tetragonal LaYCr2O8 (space group I-4m2) by r2SCAN with spin–orbit coupling -> magnetic polarization J (spin only) 0.14 T
cubic AlCr5S8 (space group F-43m) by r2SCAN with spin–orbit coupling -> magnetic polarization J (spin only) 0.78 T